Simulation summary

At the r2SCAN meta-GGA level, monoclinic Cu3BaSb2 in C2/m shows a states at Fermi level with spin-orbit coupling of 0.27 per eV per atom.
At the r2SCAN meta-GGA level, Zr6IrC4 in Cmcm shows a states at Fermi level with spin-orbit coupling of 0.26 per eV per atom and a cohesive energy with spin-orbit coupling of 7.35 eV/atom.
At the r2SCAN meta-GGA level, tetragonal AgNpSb2 in P4/nmm shows a states at Fermi level with spin-orbit coupling of 0.19 per eV per atom.
According to r2SCAN meta-GGA, orthorhombic Ga3IrSr4 in Pmm2 has a states at Fermi level with spin-orbit coupling of 0.60 per eV per atom.
At the r2SCAN meta-GGA level, orthorhombic AuYLaSi3 in Fmmm shows a states at Fermi level with spin-orbit coupling of 0.30 per eV per atom.
According to r2SCAN meta-GGA, tetragonal SnRu5Mg2Si2 in P4/mbm has a states at Fermi level with spin-orbit coupling of 0.62 per eV per atom.
At the r2SCAN meta-GGA level, tetragonal BiIn2Zn2 in P4/mbm shows a states at Fermi level with spin-orbit coupling of 0.34 per eV per atom.
According to r2SCAN meta-GGA, tetragonal Ga6AuSr in P4/mmm has a states at Fermi level with spin-orbit coupling of 0.29 per eV per atom.
At the r2SCAN meta-GGA level, orthorhombic Ru2PuSiC in Cmcm shows a states at Fermi level with spin-orbit coupling of 0.85 per eV per atom.
At the r²SCAN+rVV10 level, NiBi4 in P4/nbm shows a states at Fermi level with spin-orbit coupling of 0.51 per eV per atom.
According to r2SCAN meta-GGA, Y8PtSe3S4 in R-3m has a states at Fermi level with spin-orbit coupling of 0.31 per eV per atom.
According to r2SCAN meta-GGA, tetragonal BiZr2Sc2Sb in I4mm has a states at Fermi level with spin-orbit coupling of 1.06 per eV per atom.
According to r²SCAN+rVV10, trigonal NbTa2Se4S2 in P3m1 has a states at Fermi level with spin-orbit coupling of 0.51 per eV per atom.
According to r2SCAN meta-GGA, rhombohedral ZnPt2Ba in R-3m has a states at Fermi level with spin-orbit coupling of 0.53 per eV per atom.
At the r2SCAN meta-GGA level, tetragonal Pt2Mg2La in I4/mmm shows a states at Fermi level with spin-orbit coupling of 0.42 per eV per atom and a cohesive energy with spin-orbit coupling of 4.46 eV/atom.
According to r²SCAN+rVV10, Cs3TlPu2Cl9 in C2/m has a states at Fermi level with spin-orbit coupling of 0.47 per eV per atom.